DFT results

Formula & Symmetry & lab value & Functional & Result \\
\hline
tetragonal Fr₂TeI₄Br₂ & I4/mmm & - & HSE06 & calculated band gap 1.86 eV \\
orthorhombic WRuB₄ & Pmmn & - & PBE & density 9.82 g/cm³; cohesive energy 7.03 eV/atom; states at Fermi level 0.20 per eV per atom \\
AlB2-type HfB₂ & - & - & AM05 & density of states within about 0.2 eV of the Fermi level 0.098 states/eV per atom; Drude plasma energy (mean over directions) 4.762 eV; Drude plasma energy (in the basal plane) 4.856 eV; Drude plasma energy (along c) 4.569 eV; resistivity times mean free path, ρλ (mean over directions) 21.56 10⁻¹⁶ Ω m²; resistivity times mean free path, ρλ (in the basal plane) 20.73 10⁻¹⁶ Ω m² \\
BaS3 & P-421m & density = 3.94 g/cm³ & r2SCAN & density 3.85 g/cm³; energy above competing phases -27 meV/atom; cohesive energy 3.99 eV/atom \\
rhombohedral Ba₂PtTe & R3̄m & - & HSE06 & calculated least direct gap 1.73 eV \\
tetragonal ordered TiPtGe₀.₅Si₀.₅ & P4̄m2 & - & WC & calculated smallest direct gap 0.898 eV \\
Cs3Al2Cr4F21 & Cmcm & - & a learned potential, harmonic, on a structure that the potential relaxed and DFT didn't & lowest optical phonon at Γ (negative if imaginary) by a learned potential 26 cm⁻¹; highest phonon at Γ without the LO shift by a learned potential 722 cm⁻¹; lowest phonon among the waves that double the cell (negative if imaginary) by a learned potential -56 cm⁻¹; most imaginary phonon (negative, or 0 if there is none) by a learned potential -56 cm⁻¹; top of the phonon spectrum by a learned potential 732 cm⁻¹ \\
tetragonal Rb₂ScCl₅ & P4/mmm & - & r²SCAN+rVV10 & density 2.59 g/cm³; energy above competing phases 40 meV/atom; cohesive energy 3.99 eV/atom \\